PBE+D3(BJ) predicts that ZrSSe in P3m1 (remark: doubtful) has a unit cell volume (Z = 1) of 69.27 Å³. GAM predicts that the copper gallium germanide Cu2GaGe3 in P-4m2 has a unit cell volume (6 atoms) of 105.7 Å³. optPBE-vdW predicts that SnAu6In2Sr4Ge7 in I-42m has a unit cell volume of 943.7 Å³ and a number of formula units Z of 2. r²SCAN+U predicts that Hg2Ni3TeO8 in P2/c has a unit cell volume (28 atoms) of 383.3 Å³. r2SCAN meta-GGA gives the yttrium tantalum nitride Y4TaN5 in I4 a unit cell volume (Z = 2) of 273.8 Å³. PET-OMAD-S (machine-learned potential) gives the ruthenium cobalt silicide RuCoSi2 in P4/mmm a unit cell volume of 45.51 Å³ and a number of formula units Z of 1. DFT (PBE) gives BaFe2S3 in Cmcm (remark: doubtful) a unit cell volume of 485.9 Å³, a number of atoms in the cell of 24 and a volume per atom of 20.25 Å³. r2SCAN meta-GGA predicts that intermetallic Gd3Al in Pm-3m has a unit cell volume (4 atoms) of 111.2 Å³ and a volume per atom of 27.80 Å³. HSE06 hybrid DFT predicts that lanthanum trihydride (LaH3) in Fm-3m has a unit cell volume (Z = 4) of 171.4 Å³ and a volume per atom of 10.71 Å³. HSE06 hybrid DFT gives HgLi2SiS2Se2 in Fmm2 a unit cell volume (Z = 4) of 712.9 Å³ and a volume per atom of 22.28 Å³. SCAN predicts that intermetallic Mg7Sn in P-6m2 has a unit cell volume (8 atoms) of 180.1 Å³. MACE-MPA-0 (machine-learned potential) predicts that GaAuO3 in Cmmm has a unit cell volume of 243.4 Å³ and a number of formula units Z of 4. r2SCAN meta-GGA predicts that the aluminum niobium oxide AlNb3O6 in C2/m has a unit cell volume (20 atoms) of 220.6 Å³. PET-OMAD-S (machine-learned potential) gives the barium tin telluride Ba2SnTe3 in C2/c a unit cell volume (24 atoms) of 935.3 Å³ and a volume per atom of 38.97 Å³. r2SCAN meta-GGA predicts that intermetallic Ta2RuNi in P4/mmm has a unit cell volume (Z = 1) of 59.54 Å³. r²SCAN+rVV10 gives SnSb2O7 in Pnma a unit cell volume of 466.4 Å³ and a number of formula units Z of 4.